Q: What does r²SCAN give for URh2Ga2 (space group Fmmm)?
A: The total spin moment is 0.00 μB per formula unit.

Task: estimate the TASK result for HoCsSe2 (space group R-3m) (remark: another spin order may be lower).
Answer: total spin moment 4.0 μB per formula unit

Q: What does optB86b-vdW give for 1T-Nb2CS2 (space group P-3m1)?
A: The total spin moment is 0.00 μB per formula unit.

Task: estimate the r2SCAN+rVV10 result for Sn2CdO5 (space group No. 15).
Answer: total spin moment 0.00 μB per formula unit

Task: estimate the r2SCAN+rVV10 result for BaHfCl6 (space group F-43m).
Answer: total spin moment 0.00 μB per formula unit

Q: What does r2SCAN+rVV10 give for Ti2PdO6 (space group No. 162)?
A: The total spin moment is 0.00 μB per formula unit.

Task: estimate the r2SCAN+rVV10 result for Sn3Zn2CdN6 (space group No. 82).
Answer: total spin moment 0.00 μB per formula unit

Task: estimate the r2SCAN+rVV10 result for Sc3AsTe (space group P21/m) (remark: the magnetic order is undecided).
Answer: total spin moment 0.00 μB per formula unit